Computed values

Within r2SCAN, the 193Ir Mössbauer spectrum of orthorhombic RhIr<sub>2</sub> in Immm, No. 71 is found to have an isomer shift against Ir metal (Ir) of 0.32 mm/s.